Computed values

monoclinic CuAuSeS3 in P21/m | r2SCAN meta-GGA | principal EFG component Vzz at the Cu site -1.54 ×10²¹ V/m² | EFG asymmetry (Cu) 0.25 | size of the Cu NMR quadrupolar coupling CQ 8.21 MHz | highest Cu NQR frequency 4.14 MHz | principal EFG component Vzz at the Se site -36.0 ×10²¹ V/m² | EFG asymmetry (Se) 0.08
trigonal AcAlNpO6 in P312 | r²SCAN+U | principal EFG component Vzz at the Al site -0.22 ×10²¹ V/m² | EFG asymmetry (Al) 0.00 | size of the Al NMR quadrupolar coupling CQ 0.765 MHz | highest Al NQR frequency 0.230 MHz | principal EFG component Vzz at the Ac site -27.8 ×10²¹ V/m² | EFG asymmetry (Ac) 0.00
Sc3Ir4In in R-3m | r2SCAN meta-GGA | principal EFG component Vzz at the In site 1.65 ×10²¹ V/m² | EFG asymmetry (In) 0.00 | size of the In NMR quadrupolar coupling CQ 30.9 MHz | highest In NQR frequency 5.15 MHz
cubic CaCo4Sb12 in Im-3 | r2SCAN meta-GGA | principal EFG component Vzz at the Ca site 0.00 ×10²¹ V/m² | principal EFG component Vzz at the Co site -0.76 ×10²¹ V/m² | EFG asymmetry (Co) 0.00 | size of the Co NMR quadrupolar coupling CQ 7.71 MHz | highest Co NQR frequency 1.65 MHz | principal EFG component Vzz at the Sb site -14.9 ×10²¹ V/m²
cubic Mg4Ir7Ge6 in Im-3m | r2SCAN meta-GGA | principal EFG component Vzz at the Mg site 2.96 ×10²¹ V/m² | EFG asymmetry (Mg) 0.00 | size of the Mg NMR quadrupolar coupling CQ 14.2 MHz | highest Mg NQR frequency 4.27 MHz | principal EFG component Vzz at the Ge site -5.36 ×10²¹ V/m² | EFG asymmetry (Ge) 0.00
orthorhombic HfNbAs in Pnma | r2SCAN meta-GGA | principal EFG component Vzz at the Hf site 4.89 ×10²¹ V/m² | EFG asymmetry (Hf) 0.69 | size of the Hf NMR quadrupolar coupling CQ 398 MHz | highest Hf NQR frequency 81.0 MHz | principal EFG component Vzz at the Nb site -5.33 ×10²¹ V/m² | EFG asymmetry (Nb) 0.39
filled skutterudite SrFe4P12 | r2SCAN meta-GGA | principal EFG component Vzz at the Sr site 0.00 ×10²¹ V/m² | principal EFG component Vzz at the Fe site 3.48 ×10²¹ V/m² | EFG asymmetry (Fe) 0.00 | principal EFG component Vzz at the P site -5.46 ×10²¹ V/m² | EFG asymmetry (P) 0.73
orthorhombic CsCuZrTeS2 in Cmcm | r²SCAN+rVV10 | principal EFG component Vzz at the Cs site -8.72 ×10²¹ V/m² | EFG asymmetry (Cs) 0.45 | size of the Cs NMR quadrupolar coupling CQ 0.723 MHz | highest Cs NQR frequency 0.152 MHz | principal EFG component Vzz at the Cu site 1.49 ×10²¹ V/m² | EFG asymmetry (Cu) 0.03